Simulation summary

Ga3Ag4Mg4 in C2/m | DFT-r2SCAN | ρλ figure of merit along the worst transport axis 23.9 ×10⁻¹⁶ Ω m²
TbMnSi in P4/nmm | DFT-r2SCAN | ρλ figure of merit along the worst transport axis 79.1 ×10⁻¹⁶ Ω m²
Ru6FeV5 in Cmmm | DFT-r2SCAN | ρλ figure of merit along the worst transport axis 10.2 ×10⁻¹⁶ Ω m² | degree of spin polarization of the current -50 %
ZnPt2Sc3 in P-3m1 | DFT-r2SCAN | ρλ figure of merit along the worst transport axis 16.8 ×10⁻¹⁶ Ω m²